Computed values

We ran r2SCAN on TaRuRhAl [F-43m] and found that its average Bader volume of Ta is 12.8 Å³, its average Bader volume of Ru is 20.2 Å³, its average Bader volume of Rh is 19.4 Å³ and its average Bader volume of Al is 6.4 Å³.
We ran r2SCAN+rVV10 on La4SrTe6 [Cmcm] and found that its average Bader volume of Sr is 21.4 Å³, its average Bader volume of La is 24.3 Å³ and its average Bader volume of Te is 46.7 Å³.
When BaIrSn [C2/m] is calculated with r2SCAN, the average Bader volume of Ba is 28.2 Å³, the average Bader volume of Ir is 27.0 Å³ and the average Bader volume of Sn is 31.1 Å³.
We ran r2SCAN on Li2O7Si3 [Pbcm] and found that its average Bader volume of Li is 3.0 Å³, its average Bader volume of Si is 2.8 Å³ and its average Bader volume of O is 18.3 Å³.
When GeMgSc [Pnma] is calculated with r2SCAN, the average Bader volume of Sc is 13.3 Å³, the average Bader volume of Mg is 6.7 Å³ and the average Bader volume of Ge is 38.6 Å³.
When NbTa2Te6 [C2/m] is calculated with r2SCAN+rVV10, the average Bader volume of Ta is 15.6 Å³, the average Bader volume of Nb is 15.9 Å³ and the average Bader volume of Te is 33.3 Å³.
We ran r2SCAN+rVV10 on I6KLiTi [P312] and found that its average Bader volume of K is 22.3 Å³, its average Bader volume of Li is 4.0 Å³, its average Bader volume of Ti is 10.6 Å³ and its average Bader volume of I is 50.7 Å³.
We ran r2SCAN on AlLa2Rh2 [Cmce] and found that its average Bader volume of La is 22.9 Å³, its average Bader volume of Rh is 26.5 Å³ and its average Bader volume of Al is 13.1 Å³.
We ran r2SCAN on CaCo4Ge2Sn4 [I-42m] and found that its average Bader volume of Ca is 12.9 Å³, its average Bader volume of Co is 13.6 Å³, its average Bader volume of Sn is 21.7 Å³ and its average Bader volume of Ge is 18.7 Å³.
We ran r2SCAN on Ca2InPd5Zn2 [P4/mbm] and found that its average Bader volume of Ca is 13.0 Å³, its average Bader volume of Pd is 21.3 Å³, its average Bader volume of Zn is 13.1 Å³ and its average Bader volume of In is 18.8 Å³.
We ran r2SCAN on Ge2NdRh2 [I4/mmm] and found that its average Bader volume of Nd is 19.3 Å³, its average Bader volume of Rh is 18.6 Å³ and its average Bader volume of Ge is 16.9 Å³.
We ran r2SCAN+rVV10 on K2MnS4Ti [Fddd] and found that its average Bader volume of K is 23.1 Å³, its average Bader volume of Mn is 13.4 Å³, its average Bader volume of Ti is 10.1 Å³ and its average Bader volume of S is 35.7 Å³.
When AuNa3O3 [P4_2/mnm] is calculated with r2SCAN, the average Bader volume of Na is 8.8 Å³, the average Bader volume of Au is 23.8 Å³ and the average Bader volume of O is 16.2 Å³.
When Ba3Bi4Pd4 [Pmmm] is calculated with r2SCAN+rVV10, the average Bader volume of Ba is 27.8 Å³, the average Bader volume of Pd is 26.1 Å³ and the average Bader volume of Bi is 32.4 Å³.
When As2EuK3O8 [P2_1/m] is calculated with r2SCAN, the average Bader volume of K is 18.9 Å³, the average Bader volume of Eu is 15.1 Å³, the average Bader volume of As is 7.6 Å³ and the average Bader volume of O is 16.3 Å³.
We ran r2SCAN+rVV10 on ordered NaIn0.5Al0.5S2 [I-4] and found that its average Bader volume of Na is 10.2 Å³, its average Bader volume of In is 18.6 Å³, its average Bader volume of Al is 5.2 Å³ and its average Bader volume of S is 36.7 Å³.